{"formula": "Ag2InAlSe4", "sg": "I-4", "case": "F on the Se site, in the growth that favours it most", "xc": "r²SCAN+rVV10 with HSE06 band edges", "formation energy with Fermi level at valence band top (charge +1) [eV]": 1.02, "formation energy with Fermi level at valence band top (charge -1) [eV]": 3.04}
{"formula": "BaCoRhP2", "sg": "I-4m2", "xc": "PBEsol", "density [g/cm³]": 6.613, "mean distance to the nearest neighbour [Å]": 2.475, "lattice constant a [Å]": 3.800, "lattice constant c [Å]": 12.56, "mean distance from the Co site to its 4 nearest neighbours [Å]": 2.272}
{"formula": "Ag2CuAl", "sg": "P4mm", "xc": "r²SCAN", "interband ε2 (0.5 eV)": 24, "interband ε2 (0.75 eV)": 44, "interband ε2 (1 eV)": 27, "interband ε2 (1.25 eV)": 28, "interband ε2 (1.5 eV)": 22, "interband ε2 (2 eV)": 12}
{"formula": "Mg2Cd5FeSn4O16", "sg": "C2", "xc": "r²SCAN+U", "bulk modulus [GPa]": 142}